Calculated properties

Crystal, Space group, Functional, Result, observed
KZn2(HPO4)(PO4), P-1, r2SCAN, ε_inf 2.37; ε_ionic 3.13; index of refraction 1.54; birefringence 0.028; reflectance R (hν < Eg) 0.045; electronic polarizability volume 14.9 Å³ per formula unit, -
CaLaCuSe3, Cmcm, r²SCAN and r²SCAN+rVV10, ε_inf 7.01; ε_ionic 8.21; index of refraction 2.65; birefringence 0.138; reflectance R (hν < Eg) 0.204; electronic polarizability volume 23.7 Å³ per formula unit, -
TiZrO₄, P2₁2₁2, HSE06, ε_inf 5.12; index of refraction 2.26; birefringence 0.116; reflectance R (hν < Eg) 0.150; electronic polarizability volume 9.42 Å³ per formula unit, "TiZrO4 (Pbcn): refractive index 2.2 (film, at 500 nm)"
CsTh₂P₃O₁₂, C2/c, r2SCAN, ε_inf 3.20; index of refraction 1.79; birefringence 0.054; reflectance R (hν < Eg) 0.080; electronic polarizability volume 25.4 Å³ per formula unit; maximum polar-mode LO frequency ωLO 1181 cm-1, -